| compound | symmetry | method | powder SHG coefficient [pm/V] | maximum second-order NLO coefficient d for co-polarized fundamental and SH waves [pm/V] | Miller's ratio [pm/V] |
|---|---|---|---|---|---|
| Ag2 O4 Si1 Zn1 | I-4, no. 82 | r²SCAN | 14.1 | 19.3 | 0.482 |